With r2SCAN meta-GGA, we obtain for PdVTa<sub>6</sub> [I4/mmm, No. 139] a formation energy of -0.06 eV/atom.
With r2SCAN+rVV10, we obtain for Ni2Te3 [R-3m] a formation energy of -0.20 eV/atom.
Calculations on ZnCd<sub>3</sub>BeTe<sub>5</sub> [R3m, No. 160] with r2SCAN meta-GGA yield a formation energy of -0.49 eV/atom.
Calculations on PtHfSe<sub>4</sub> [C2/m, No. 12] with HSE06+D3(BJ) (remark: doubtful: it includes the strain energy of another functional's geometry) yield a formation energy of -0.90 eV/atom.
With r2SCAN meta-GGA, we obtain for In<sub>3</sub>Au<sub>2</sub>Ti<sub>3</sub> [P-62m, No. 189] a formation energy of -0.35 eV/atom.
With r2SCAN meta-GGA, we obtain for V3GaN [Cmcm] a formation energy of -0.77 eV/atom.
Calculations on InSbO<sub>3</sub> [P2<sub>1</sub>/c, No. 14] with r2SCAN+rVV10 yield a formation energy of -1.65 eV/atom.
With r2SCAN+U, we obtain for V<sub>10</sub>Mg<sub>9</sub>O<sub>24</sub> [P-1, No. 2] a formation energy of -2.68 eV/atom.
With r2SCAN meta-GGA, we obtain for Rb3(B12H12)I [R-3m] a formation energy of -0.51 eV/atom.
With r2SCAN meta-GGA, we obtain for SrBa<sub>5</sub>S<sub>2</sub>Se<sub>4</sub> [C2/m, No. 12] a formation energy of -2.40 eV/atom.
Calculations on Pb3MgS4 [P4/mmm] with optB88-vdW (remark: doubtful: it includes the strain energy of another functional's geometry) yield a formation energy of -0.89 eV/atom.
Calculations on ordered SrHf<sub>0.5</sub>Zr<sub>0.5</sub>P<sub>2</sub> [P2/m, No. 10] with r2SCAN meta-GGA yield a formation energy of -1.42 eV/atom.